CHGNet 0.3.0 (machine-learned potential) run on Ga3AlSb4 (Pmm2) finished: cell volume (8 atoms) = 238.7 Å³
r²SCAN run on trigonal WTeO6 (P3) finished: cell volume = 291.4 Å³, number of atoms in the cell = 24, volume per atom = 12.14 Å³
PET-MAD-S 1.6 (machine-learned potential) run on monoclinic W2Nb2C3 (C2/m) finished: cell volume = 165.5 Å³, number of formula units Z = 2
GGA-PBEsol run on La2YAlO6 (I4/m) finished: cell volume (20 atoms) = 255.8 Å³
r²SCAN run on rhombohedral Li11N2S2 (R-3m) finished: cell volume (hexagonal axes) = 615.6 Å³, number of formula units Z = 3
r²SCAN run on orthorhombic IrPdSi2 (Pmn2_1) finished: cell volume = 115.7 Å³, number of atoms in the cell = 8
r²SCAN run on orthorhombic BiCuSnS4 (Imma) finished: cell volume (28 atoms) = 632.2 Å³
vdW-DF3-opt2 run on orthorhombic Sc3GaInN5 (Imm2) finished: cell volume = 226.0 Å³, number of formula units Z = 2
r2SCAN+D4 run on tetragonal Nb7S2 (I4/mmm) finished: cell volume = 313.6 Å³, number of atoms in the cell = 18, volume per atom = 17.42 Å³
r²SCAN run on orthorhombic Tb3B2N4 (Immm) finished: cell volume (18 atoms) = 216.9 Å³
SevenNet-l3i5 (machine-learned potential) run on tetragonal K2OsI5Br (I4mm) finished: cell volume = 707.0 Å³, number of formula units Z = 2
r2SCAN+SOC run on TaCuSi2 (P4/nmm) finished: cell volume = 110.9 Å³, number of formula units Z = 2
rVV10 run on monoclinic SnWS4 (P2/m) finished: cell volume (Z = 1) = 131.6 Å³
r²SCAN run on β-MoB (Cmcm) finished: cell volume (Z = 4) = 82.40 Å³
GGA-PBEsol run on FrRbCuAgTe2 (C2/m) finished: cell volume (Z = 4) = 802.6 Å³
GGA-PBE run on hexagonal CoCu (P-6m2) finished: cell volume (2 atoms) = 23.06 Å³
r2SCAN+rVV10 run on orthorhombic KHSO4 (P2_12_12_1) finished: cell volume = 364.0 Å³, number of atoms in the cell = 28
PET-MAD-S 1.6 (machine-learned potential) run on tetragonal CaMgAgInSe4 (I-4) finished: cell volume (Z = 2) = 467.1 Å³, volume per atom = 29.19 Å³
r²SCAN run on rhombohedral K3PS3 (R3m) finished: cell volume (hexagonal axes, 21 atoms) = 576.0 Å³
r²SCAN run on hexagonal MgCuZn2 (P6_3/mmc) finished: cell volume (Z = 2) = 123.0 Å³, volume per atom = 15.37 Å³
SCAN run on PtAg2 (I4/mmm) finished: cell volume = 96.57 Å³, number of atoms in the cell = 6, volume per atom = 16.10 Å³
GGA-PBEsol run on orthorhombic Ba2SrTi3O9 (Amm2) finished: cell volume (30 atoms) = 373.2 Å³
PET-OMat-S (machine-learned potential) run on orthorhombic Mn2FeNi5 (Pmmm) finished: cell volume (Z = 1) = 91.07 Å³, volume per atom = 11.38 Å³
MACE-MPA-0 (machine-learned potential) run on tetragonal Al2SnTe (I-42d) finished: cell volume = 491.9 Å³, number of formula units Z = 4, volume per atom = 30.75 Å³